Simulation summary

According to r²SCAN+D3(BJ), SiSe2 in Ibam (at 2 GPa) has a median optical transition energy of 6.423 eV.